formula & space group & case & theory & real part of the refractive index at 193 nm (provided the direct gap exceeds the photon energy) & double refraction at 193 nm (if that is longer than the direct-gap wavelength) \\
\hline
Na$_{3}$Al$_{2}$(PO$_{4}$)$_{3}$ & C2/c, monoclinic & gap: G0W0, wavelength: 193, thickness: 500 & r2SCAN with independent particles and G0W0's gap, at 193 nm & 1.59 & 0.006 \\